DFT results

| formula | space group | case | theory | result | experimental value |
|---|---|---|---|---|---|
| Ag$_{2}$BiAsO$_{6}$ | C2 | ε_[100] = -1.2%, uniaxial | DFT-r2SCAN | length of lattice vector a 5.314 Å; b lattice parameter 9.208 Å; c 6.151 Å; density 7.213 g cm⁻³; mean NN distance 1.971 Å; minimum first-shell distance around Bi 2.109 Å | - |
| SrLa2HfO6 | R3 | - | DFT-PBEsol | length of lattice vector a 5.981 Å; c 15.10 Å; density 6.816 g cm⁻³; mean NN distance 2.184 Å | - |
| β-silicon nitride | P6$_{3}$/m | - | DFT-r2SCAN | length of lattice vector a 7.606 Å; c 2.906 Å; density 3.201 g cm⁻³; mean NN distance 1.732 Å; average distance between Si and its 4 nearest neighbours 1.734 Å | a = 7.606, c = 2.909 Å (β), density 3.2 g/cm³ (ceramic, hot-pressed, >95% Si3N4) |
| ZrSiO4 | I41/amd | - | PBE0 | length of lattice vector a 6.613 Å; c 5.970 Å | a = 6.616 Å (zircon, X-ray diffraction) |